ErSCl in Pmmn, at a temperature of 600 K / r²SCAN+rVV10 / lattice thermal conductivity 2.4 W/(m K) / isotopically pure lattice thermal conductivity 2.4 W/(m K) / lattice thermal conductivity in 100 nm grains 1.9 W/(m K) / lattice thermal diffusivity 1.5 mm²/s / isochoric heat capacity 1.58 MJ/(m³ K) / heat capacity weighted anharmonic linewidth percent of frequency 4.0